DFT results

The arsenic-bismuth pair (As(Ge)–Bi(Ge)) in Ge was studied in HSE06 hybrid DFT, where its E_bind (positive if bound) for As(Ge)^• + Bi(Ge)^• -> (As(Ge)–Bi(Ge))^•• equals -0.34 eV and its E_bind (positive if bound) for As(Ge)^• + Bi(Ge)^• + 2 e⁻ -> (As(Ge)–Bi(Ge))^× equals 0.52 eV.